Simulation summary

[PBEsol] Mg₂LuAg intermetallic in F4̄3m, no. 216, cell parameters taken from Mg₂LaAg: electron-phonon coupling constant λ = 0.532, electrons' mean free path at 300 K = 5.775 nm